Simulation summary

Sb2OF8 (space group P2/c), 121Sb Mössbauer spectroscopy; r²SCAN+rVV10; site-averaged isomer shift δIS (rel. to InSb) 9.09 mm/s
Ca3PtSb2 (space group Pnma), 121Sb Mössbauer spectroscopy; r²SCAN+rVV10; site-averaged isomer shift δIS (rel. to InSb) 1.60 mm/s
Sc6Sb3TeSe2 (space group C2/m), 121Sb Mössbauer spectroscopy; r2SCAN meta-GGA; site-averaged isomer shift δIS (rel. to InSb) 1.50 mm/s
SrCaZnSb2 (space group Cmc21), 121Sb Mössbauer spectroscopy; r²SCAN+rVV10; site-averaged isomer shift δIS (rel. to InSb) 1.24 mm/s
RbSb2O4(PO4) (space group C2/c), 121Sb Mössbauer spectroscopy; r2SCAN meta-GGA; site-averaged isomer shift δIS (rel. to InSb) 8.51 mm/s
FeAgSb6 (space group C2/m), 121Sb Mössbauer spectrum; r²SCAN+rVV10; site-averaged isomer shift δIS (rel. to InSb) -1.26 mm/s
Pd3SnSb2 (space group P21/m), 121Sb Mössbauer spectroscopy; r2SCAN meta-GGA; site-averaged isomer shift δIS (rel. to InSb) -0.70 mm/s
La3Pd2Sb4 (space group C2/m), 121Sb Mössbauer spectroscopy; r²SCAN+rVV10; site-averaged isomer shift δIS (rel. to InSb) 0.62 mm/s
BiSb2Te3 (space group P-3m1), 121Sb Mössbauer spectroscopy; r²SCAN+rVV10; site-averaged isomer shift δIS (rel. to InSb) -4.60 mm/s